Q: What does r²SCAN+U give for YCoTeO$_{6}$ (#163)?
A: The minimum cobalt–oxygen bond distance d$_{min}$ is 1.91 Å, the minimum tellurium–oxygen bond distance d$_{min}$ is 1.93 Å and the minimum yttrium–oxygen bond distance d$_{min}$ is 2.29 Å.

Q: What does r2SCAN give for VNiPd14 (P4/mmm)?
A: The nearest-neighbour spacing d(Pd–Pd) is 2.69 Å, the minimum vanadium–palladium bond distance d$_{min}$ is 2.69 Å and the minimum nickel–palladium bond distance d$_{min}$ is 2.70 Å.

Q: What does r2SCAN give for Ca6PdIn3 (P21/m)?
A: The minimum calcium–palladium bond distance d$_{min}$ is 2.93 Å, the minimum calcium–indium bond distance d$_{min}$ is 3.14 Å and the nearest-neighbour spacing d(In–In) is 3.19 Å.

Task: estimate the r2SCAN result for zirconium tin sulfide (ZrSnS$_{2}$) (#194).
Answer: minimum zirconium–sulfur bond distance d$_{min}$ 2.58 Å and minimum tin–sulfur bond distance d$_{min}$ 2.80 Å

Task: estimate the r2SCAN result for the Mg-Ag-Zn compound Mg$_{2}$Ag$_{3}$Zn$_{2}$ (#12).
Answer: nearest-neighbour spacing d(Zn–Zn) 2.62 Å, minimum silver–zinc bond distance d$_{min}$ 2.69 Å and minimum magnesium–silver bond distance d$_{min}$ 2.83 Å

Q: What does r²SCAN+U give for bismuth iron oxide (Bi$_{3}$FeO$_{7}$) (#4)?
A: The minimum iron–oxygen bond distance d$_{min}$ is 1.91 Å and the minimum bismuth–oxygen bond distance d$_{min}$ is 2.08 Å.

Q: What does r2SCAN give for the Ca-In-Ga compound Ca$_{2}$In$_{5}$Ga (#139)?
A: The minimum calcium–gallium bond distance d$_{min}$ is 3.26 Å, the minimum calcium–indium bond distance d$_{min}$ is 3.26 Å and the nearest-neighbour spacing d(In–In) is 3.26 Å.

Q: What does r²SCAN+rVV10 give for CsSnIF2 (Pm, no. 6)?
A: The minimum tin–fluorine bond distance d$_{min}$ is 2.01 Å, the minimum cesium–fluorine bond distance d$_{min}$ is 2.85 Å and the minimum tin–iodine bond distance d$_{min}$ is 2.98 Å.

Q: What does r²SCAN+rVV10 give for BaTeSe$_{2}$ (#6)?
A: The minimum tellurium–selenium bond distance d$_{min}$ is 2.63 Å and the minimum barium–selenium bond distance d$_{min}$ is 3.42 Å.

Task: estimate the r²SCAN+rVV10 result for C$_{10}$H$_{8}$CuN$_{10}$ (#14).
Answer: minimum nitrogen–hydrogen bond distance d$_{min}$ 1.03 Å, minimum carbon–hydrogen bond distance d$_{min}$ 1.08 Å, minimum carbon–nitrogen bond distance d$_{min}$ 1.17 Å and minimum copper–nitrogen bond distance d$_{min}$ 1.97 Å

Task: estimate the r2SCAN result for yttrium iridium carbide (YIrC) (#131).
Answer: minimum iridium–carbon bond distance d$_{min}$ 1.91 Å and minimum yttrium–carbon bond distance d$_{min}$ 2.56 Å

Q: What does r²SCAN+rVV10 give for In2Bi (I4/mmm)?
A: The nearest-neighbour spacing d(In–In) is 3.26 Å and the minimum indium–bismuth bond distance d$_{min}$ is 3.32 Å.

Task: estimate the r2SCAN result for vanadium manganese aluminum carbide (VMnAlC) (#164).
Answer: minimum manganese–carbon bond distance d$_{min}$ 1.98 Å, minimum vanadium–carbon bond distance d$_{min}$ 2.01 Å and minimum manganese–aluminum bond distance d$_{min}$ 2.69 Å

Q: What does r²SCAN+rVV10 give for indium telluride (In$_{2}$Te$_{5}$) (#12)?
A: The minimum indium–tellurium bond distance d$_{min}$ is 2.74 Å and the nearest-neighbour spacing d(Te–Te) is 3.04 Å.

Q: What does r2SCAN give for the Y-Pd-Ga compound Y$_{2}$Pd$_{5}$Ga$_{4}$ (#69)?
A: The minimum palladium–gallium bond distance d$_{min}$ is 2.47 Å and the minimum yttrium–gallium bond distance d$_{min}$ is 3.16 Å.

Task: estimate the r2SCAN result for barium nickel germanide (BaNiGe) (#12).
Answer: minimum nickel–germanium bond distance d$_{min}$ 2.31 Å and minimum barium–nickel bond distance d$_{min}$ 3.11 Å

Q: What does r2SCAN give for strontium neodymium silver sulfide (SrNdAgS$_{3}$) (#12)?
A: The minimum silver–sulfur bond distance d$_{min}$ is 2.55 Å, the minimum neodymium–sulfur bond distance d$_{min}$ is 2.83 Å and the minimum strontium–sulfur bond distance d$_{min}$ is 3.03 Å.

Q: What does r2SCAN give for strontium tin antimonide (Sr$_{3}$Sn$_{4}$Sb) (#140)?
A: The nearest-neighbour spacing d(Sn–Sn) is 2.96 Å and the minimum strontium–antimony bond distance d$_{min}$ is 3.20 Å.

Task: estimate the r2SCAN result for the La-Co compound La$_{3}$Co (#62).
Answer: minimum lanthanum–cobalt bond distance d$_{min}$ 2.35 Å

Task: estimate the r2SCAN result for calcium yttrium tin carbide (CaY$_{2}$SnC) (#123).
Answer: minimum yttrium–carbon bond distance d$_{min}$ 2.45 Å, minimum calcium–carbon bond distance d$_{min}$ 2.47 Å and minimum calcium–tin bond distance d$_{min}$ 3.47 Å

Q: What does r2SCAN give for CaPd6In5 (Cmmm)?
A: The minimum palladium–indium bond distance d$_{min}$ is 2.76 Å and the minimum calcium–palladium bond distance d$_{min}$ is 2.92 Å.

Task: estimate the r2SCAN result for Bi1 Mg1 O12 P3 Ti1 (R3c).
Answer: minimum phosphorus–oxygen bond distance d$_{min}$ 1.50 Å, minimum titanium–oxygen bond distance d$_{min}$ 1.92 Å, minimum magnesium–oxygen bond distance d$_{min}$ 2.12 Å and minimum bismuth–oxygen bond distance d$_{min}$ 2.28 Å

Task: estimate the r2SCAN result for the Sr-Ga-Al compound Sr$_{6}$Ga$_{2}$Al (#71).
Answer: nearest-neighbour spacing d(Ga–Ga) 2.49 Å, minimum strontium–gallium bond distance d$_{min}$ 3.27 Å and minimum strontium–aluminum bond distance d$_{min}$ 3.51 Å

Task: estimate the r²SCAN+rVV10 result for rubidium silver barium chloride (Rb$_{2}$Ag$_{2}$BaCl$_{6}$) (#12).
Answer: minimum silver–chlorine bond distance d$_{min}$ 2.44 Å, minimum barium–chlorine bond distance d$_{min}$ 3.02 Å and minimum rubidium–chlorine bond distance d$_{min}$ 3.25 Å